r2SCAN gives MgSnF6 [Fm-3m] an incompressibility of 82 GPa.
r2SCAN gives Y6ScMg5 [Immm] a number of 4d electrons per yttrium atom in filled states of 2.4, an Y 4d-band center vs. EF (occupied states) of -1.06 eV, a number of 3d electrons per scandium atom in filled states of 1.7 and a Sc 3d-band center vs. EF (occupied states) of -0.91 eV.